{"compound": "Lu₂O₂(O₂)", "space_group": "C2/m", "method": "r2SCAN", "unit-cell volume (Z = 2) [Å³]": 145.2, "volume per atom [Å³]": 12.10}
{"compound": "Mg₇MnAs₄", "space_group": "P4̄2m", "method": "PBE", "unit cell volume (12 atoms) [Å³]": 276.5, "volume per atom [Å³]": 23.04}
{"compound": "MnBe₃", "space_group": "P4/mmm", "method": "r2SCAN", "unit cell volume (4 atoms) [Å³]": 34.64}
{"compound": "Bi2O3", "space_group": "Fd-3m", "method": "LDA", "cell volume V [Å³]": 1358, "number of atoms in the cell": 80}
{"compound": "Ga₂BP₃", "space_group": "Imm2", "method": "PBEsol", "volume of the unit cell (12 atoms) [Å³]": 202.4}
{"compound": "SnPbSi₂O₈", "space_group": "C2/m", "method": "r2SCAN", "volume of the unit cell (24 atoms) [Å³]": 246.4}
{"compound": "Ra₃Pd₂PtCd₃", "space_group": "P6̄2m", "method": "PBE", "volume of the unit cell [Å³]": 262.9, "number of formula units Z": 1}
{"compound": "TiF₄", "space_group": "I4/mmm", "method": "PET-OMat-S+D3(BJ) (machine-learned potential)", "volume of the unit cell (Z = 2) [Å³]": 128.0}
{"compound": "RuCo₂PtAl₄", "space_group": "R3̄m", "method": "r2SCAN", "conventional cell volume (hexagonal axes, Z = 3) [Å³]": 301.1, "volume per atom [Å³]": 12.55}
{"compound": "SrNbO₃", "space_group": "P4/mbm", "method": "LDA", "unit cell volume [Å³]": 126.0, "number of formula units Z": 2}
{"compound": "TaPtCuAl", "space_group": "F4̄3m", "method": "r2SCAN", "unit cell volume (Z = 4) [Å³]": 239.6}
{"compound": "corundum-type V2O3", "space_group": "R-3c", "method": "r2SCAN", "unit-cell volume (hexagonal axes, Z = 6) [Å³]": 300.1, "volume per atom [Å³]": 10.00}
{"compound": "ZrTiTa₂Ge₂", "space_group": "I4mm", "method": "r2SCAN", "cell volume V [Å³]": 214.7, "number of formula units Z": 2}
{"compound": "NaMoTl₂F₆", "space_group": "Fm3̄m", "method": "r2SCAN", "unit-cell volume (Z = 4) [Å³]": 636.4, "volume per atom [Å³]": 15.91}
{"compound": "Sc3Rh2Ir", "space_group": "P-3m1", "method": "r2SCAN", "unit cell volume [Å³]": 99.30, "number of atoms in the cell": 6}
{"compound": "Co₈LiZn₃Ge₄", "space_group": "I4/mmm", "method": "r2SCAN", "volume of the unit cell (Z = 2) [Å³]": 364.5}
{"compound": "CsRbNa2Zn2S4", "space_group": "C2", "method": "HSE06", "unit-cell volume (20 atoms) [Å³]": 526.2}
{"compound": "Pt₂AgCu₅", "space_group": "P4/mmm", "method": "r²SCAN+SOC", "volume of the conventional unit cell [Å³]": 105.4, "number of formula units Z": 1}
{"compound": "NaScS2", "space_group": "R-3m", "method": "HSE06", "unit cell volume (hexagonal axes) [Å³]": 241.2, "number of formula units Z": 3}
{"compound": "ScMgLa2", "space_group": "Pmm2", "method": "PBEsol", "unit cell volume (4 atoms) [Å³]": 113.0, "volume per atom [Å³]": 28.26}
{"compound": "Ti5MoAl2C4", "space_group": "P3m1", "method": "HSE06", "volume of the unit cell [Å³]": 148.0, "number of formula units Z": 1}
{"compound": "TiCuAl₂", "space_group": "P4mm", "method": "r2SCAN", "unit cell volume [Å³]": 58.78, "number of atoms in the cell": 4}
{"compound": "CoNiAl₂", "space_group": "Pmma", "method": "PBEsol", "conventional cell volume [Å³]": 92.05, "number of atoms in the cell": 8}
{"compound": "ordered In₀.₀₅Ga₀.₉Al₀.₀₅N", "space_group": "Pmm2", "method": "r2SCAN", "cell volume V [Å³]": 460.4, "number of atoms in the cell": 40}
{"compound": "Mg₃MoP₄", "space_group": "Pmn2₁", "method": "r2SCAN", "conventional cell volume [Å³]": 379.1, "number of atoms in the cell": 16, "volume per atom [Å³]": 23.69}
{"compound": "Ag₂GaBO₄", "space_group": "I4̄", "method": "PBEsol", "cell volume V (Z = 2) [Å³]": 178.0}
{"compound": "Sb₂Se₅", "space_group": "C2/m", "method": "LDA", "unit cell volume (Z = 2) [Å³]": 400.2}
{"compound": "Sr₂InTaO₆", "space_group": "I4/m", "method": "PET-OMat-S (machine-learned potential)", "unit-cell volume (20 atoms) [Å³]": 276.8, "volume per atom [Å³]": 13.84}
{"compound": "K7P", "space_group": "C2/c", "method": "r2SCAN", "conventional cell volume (32 atoms) [Å³]": 2181, "volume per atom [Å³]": 68.16}
{"compound": "V₄Mo₃Ru", "space_group": "P4/mmm", "method": "r2SCAN", "conventional cell volume (Z = 1) [Å³]": 113.0}
{"compound": "Cd₈Ge", "space_group": "I4/mmm", "method": "HSE06", "conventional cell volume [Å³]": 396.1, "number of formula units Z": 2}
{"compound": "CsNaCd2Sb2", "space_group": "P-3m1", "method": "r2SCAN", "unit cell volume [Å³]": 197.2, "number of formula units Z": 1, "volume per atom [Å³]": 32.87}